DFT results

compound  symmetry  case  theory  remark  result
Bi2S6O21  P-1  O vacancy, site 2i at 0.23 0.7 0.03  r²SCAN with HSE06 band edges  further charges may be stable  zero phonon line (hole capture at charge -1) 3.90 eV; relaxation energy (hole capture at charge -1) 1.81 eV; mean phonon energy (hole capture at charge -1) 69 meV; classical barrier to nonradiative capture (hole capture at charge -1) 0.60 eV; emission peak if radiative (hole capture at charge -1) 2.09 eV; emission width at 300 K (hole capture at charge -1) 0.89 eV
Ca2PtSnO6  #14  Pt on the Ca site (PtCa)  r²SCAN with HSE06 band edges  further charges may be stable  zero phonon line (hole capture at charge 0) 1.48 eV
BeCdSn2As4  #82  Be-site vacancy (VBe)  r²SCAN+rVV10 with HSE06 band edges  further charges may be stable  zero phonon line (electron capture at charge 0) 0.66 eV; relaxation energy (electron capture at charge 0) 1.07 eV
SrIn2S4 (strontium thioindate)  #70  Sr on the In site (SrIn), Wyckoff position 32h (0.09, 0, 0.95)  r²SCAN+rVV10 with HSE06 band edges  further charges may be stable  zero phonon line (electron capture at charge 0) 2.19 eV; relaxation energy (electron capture at charge 0) 0.69 eV; mean phonon energy (electron capture at charge 0) 31 meV; lower bound on the Huang Rhys factor (electron capture at charge 0) 21.9; classical barrier to nonradiative capture (electron capture at charge 0) 0.83 eV; emission peak if radiative (electron capture at charge 0) 1.51 eV
Ga2O3  Pbcn  N on O's site, site 8d at 0.15 0.39 0.4  r²SCAN with HSE06 band edges  further charges may be stable  zero phonon line (hole capture at charge -1) 2.32 eV; relaxation energy (hole capture at charge -1) 1.11 eV; mean phonon energy (hole capture at charge -1) 48 meV; lower bound on the Huang Rhys factor (hole capture at charge -1) 23.2; classical barrier to nonradiative capture (hole capture at charge -1) 0.33 eV; emission peak if radiative (hole capture at charge -1) 1.21 eV
Cd7ZnTe8  F-43m  Te on Zn's site  r²SCAN+rVV10 with HSE06 band edges  -  zero phonon line (electron capture at charge +1) 1.16 eV; relaxation energy (electron capture at charge +1) 0.33 eV; mean phonon energy (electron capture at charge +1) 14 meV; lower bound on the Huang Rhys factor (electron capture at charge +1) 23.0; classical barrier to nonradiative capture (electron capture at charge +1) 0.53 eV; emission peak if radiative (electron capture at charge +1) 0.83 eV
Na2MgSi5O12 clinopyroxene  -  Si on the Mg site (SiMg)  r²SCAN with HSE06 band edges  further charges may be stable  zero phonon line (hole capture at charge +1) 4.31 eV; relaxation energy (hole capture at charge +1) 2.33 eV; mean phonon energy (hole capture at charge +1) 62 meV; lower bound on the Huang Rhys factor (hole capture at charge +1) 37.9; classical barrier to nonradiative capture (hole capture at charge +1) 0.42 eV; emission peak if radiative (hole capture at charge +1) 1.97 eV
In3AsSe6  #2  native Se interstitial (Se_i)  r²SCAN+rVV10 with HSE06 band edges  -  zero phonon line (hole capture at charge +1) 0.74 eV; relaxation energy (hole capture at charge +1) 0.67 eV; mean phonon energy (hole capture at charge +1) 11 meV; lower bound on the Huang Rhys factor (hole capture at charge +1) 60.2; classical barrier to nonradiative capture (hole capture at charge +1) 0.00 eV
NaBa3TaO6  #167  Ba-site vacancy (VBa)  r²SCAN with HSE06 band edges  -  zero phonon line (electron capture at charge -1) 3.62 eV; relaxation energy (electron capture at charge -1) 1.22 eV; mean phonon energy (electron capture at charge -1) 49 meV; lower bound on the Huang Rhys factor (electron capture at charge -1) 25.0; classical barrier to nonradiative capture (electron capture at charge -1) 1.18 eV; emission peak if radiative (electron capture at charge -1) 2.40 eV
α-beryllium dichloride  -  Li incorporated on the Be sublattice (LiBe)  r²SCAN+rVV10 with HSE06 band edges  further charges may be stable  zero phonon line (electron capture at charge 0) 5.19 eV; relaxation energy (electron capture at charge 0) 1.78 eV; emission peak if radiative (electron capture at charge 0) 3.40 eV; emission width at 300 K (electron capture at charge 0) 0.77 eV
Cu3VTe3S  R3m  S vacancy  r²SCAN with HSE06 band edges  -  zero phonon line (electron capture at charge +1) 0.56 eV; relaxation energy (electron capture at charge +1) 0.31 eV; mean phonon energy (electron capture at charge +1) 12 meV; classical barrier to nonradiative capture (electron capture at charge +1) 0.05 eV
GaAl2N3  #9  N-site vacancy (VN), position 4a, x/a = 0.37, y/b = 0.41, z/c = 0.12  r²SCAN with HSE06 band edges  -  zero phonon line (hole capture at charge 0) 3.60 eV; relaxation energy (hole capture at charge 0) 0.72 eV; mean phonon energy (hole capture at charge 0) 62 meV; lower bound on the Huang Rhys factor (hole capture at charge 0) 11.6; classical barrier to nonradiative capture (hole capture at charge 0) 2.87 eV; emission peak if radiative (hole capture at charge 0) 2.88 eV
SrGaAlS4  #125  Mg incorporated on the Al sublattice (MgAl)  r²SCAN with HSE06 band edges  further charges may be stable  zero phonon line (electron capture at charge 0) 2.79 eV; relaxation energy (electron capture at charge 0) 0.69 eV; mean phonon energy (electron capture at charge 0) 30 meV; lower bound on the Huang Rhys factor (electron capture at charge 0) 23.1; classical barrier to nonradiative capture (electron capture at charge 0) 1.59 eV; emission peak if radiative (electron capture at charge 0) 2.10 eV
SbO2F  #9  native Sb interstitial (Sb_i)  r²SCAN with HSE06 band edges  further charges may be stable  zero phonon line (electron capture at charge +4) 2.15 eV; relaxation energy (electron capture at charge +4) 0.80 eV; mean phonon energy (electron capture at charge +4) 46 meV; lower bound on the Huang Rhys factor (electron capture at charge +4) 17.4; classical barrier to nonradiative capture (electron capture at charge +4) 0.56 eV; emission peak if radiative (electron capture at charge +4) 1.34 eV
Si2ON2 (disilicon dinitride oxide)  #36  In incorporated on the Si sublattice (InSi)  HSE06 hybrid DFT  further charges may be stable  zero phonon line (electron capture at charge 0) 5.77 eV; relaxation energy (electron capture at charge 0) 1.11 eV; mean phonon energy (electron capture at charge 0) 89 meV; lower bound on the Huang Rhys factor (electron capture at charge 0) 12.6; classical barrier to nonradiative capture (electron capture at charge 0) 4.86 eV; emission peak if radiative (electron capture at charge 0) 4.65 eV
Zn2VN3  #36  Zn on the vanadium site (Zn_V)  r²SCAN with HSE06 band edges  -  zero phonon line (electron capture at charge +2) 1.34 eV; classical barrier to nonradiative capture (electron capture at charge +2) 0.12 eV
Rb2MoO2F4  #40  Rb-site vacancy (VRb), Wyck. 4b, frac. coords. 0.25 0.05 0  r²SCAN with HSE06 band edges  further charges may be stable  zero phonon line (electron capture at charge 0) 3.34 eV; relaxation energy (electron capture at charge 0) 1.68 eV; mean phonon energy (electron capture at charge 0) 54 meV; lower bound on the Huang Rhys factor (electron capture at charge 0) 31.1; classical barrier to nonradiative capture (electron capture at charge 0) 0.41 eV; emission peak if radiative (electron capture at charge 0) 1.66 eV
zircon-type hafnium orthosilicate  -  Ti incorporated on the Si sublattice (TiSi)  r²SCAN with HSE06 band edges  further charges may be stable  zero phonon line (hole capture at charge -1) 5.71 eV; relaxation energy (hole capture at charge -1) 0.97 eV; mean phonon energy (hole capture at charge -1) 91 meV; lower bound on the Huang Rhys factor (hole capture at charge -1) 10.6; classical barrier to nonradiative capture (hole capture at charge -1) 5.83 eV; emission peak if radiative (hole capture at charge -1) 4.75 eV
AgMgGaSe3  #8  vanadium incorporated on the Mg sublattice  r²SCAN+rVV10 with HSE06 band edges  -  zero phonon line (hole capture at charge 0) 0.68 eV; relaxation energy (hole capture at charge 0) 0.32 eV; mean phonon energy (hole capture at charge 0) 21 meV; lower bound on the Huang Rhys factor (hole capture at charge 0) 14.9; classical barrier to nonradiative capture (hole capture at charge 0) 0.11 eV; emission peak if radiative (hole capture at charge 0) 0.37 eV
3C-carborundum  #216  W incorporated on the C sublattice (WC)  r²SCAN with HSE06 band edges  further charges may be stable  zero phonon line (hole capture at charge +1) 1.23 eV; relaxation energy (hole capture at charge +1) 0.34 eV; mean phonon energy (hole capture at charge +1) 65 meV; classical barrier to nonradiative capture (hole capture at charge +1) 0.58 eV; emission peak if radiative (hole capture at charge +1) 0.89 eV; emission width at 300 K (hole capture at charge +1) 0.38 eV
orthorhombic lanthanum scandium oxide  -  Mg incorporated on the Sc sublattice (MgSc)  r²SCAN with HSE06 band edges  -  zero phonon line (electron capture at charge 0) 5.28 eV; relaxation energy (electron capture at charge 0) 1.01 eV; mean phonon energy (electron capture at charge 0) 54 meV; lower bound on the Huang Rhys factor (electron capture at charge 0) 18.8; classical barrier to nonradiative capture (electron capture at charge 0) 4.52 eV; emission peak if radiative (electron capture at charge 0) 4.27 eV
C11H16Cl3N5Pd  #2  Se incorporated on the Cl sublattice (SeCl), Wyckoff 2i, at 0.05 0.89 0.79 in direct coordinates  r²SCAN+rVV10 with HSE06 band edges  -  zero phonon line (hole capture at charge -1) 2.21 eV; relaxation energy (hole capture at charge -1) 0.23 eV; mean phonon energy (hole capture at charge -1) 102 meV; classical barrier to nonradiative capture (hole capture at charge -1) 4.24 eV; emission peak if radiative (hole capture at charge -1) 1.98 eV; emission width at 300 K (hole capture at charge -1) 0.37 eV
Ag2Ga2Te3Se  #5  Fe incorporated on the Ga sublattice (FeGa)  r²SCAN+rVV10 with HSE06 band edges  -  zero phonon line (hole capture at charge -1) 0.71 eV; relaxation energy (hole capture at charge -1) 0.06 eV; emission peak if radiative (hole capture at charge -1) 0.65 eV; emission width at 300 K (hole capture at charge -1) 0.13 eV
antifluorite K2PtCl6  Fm-3m  S on Cl's site  r²SCAN+rVV10 with HSE06 band edges  -  zero phonon line (hole capture at charge -1) 2.73 eV; relaxation energy (hole capture at charge -1) 0.54 eV; mean phonon energy (hole capture at charge -1) 20 meV; lower bound on the Huang Rhys factor (hole capture at charge -1) 26.2; classical barrier to nonradiative capture (hole capture at charge -1) 2.24 eV; emission peak if radiative (hole capture at charge -1) 2.19 eV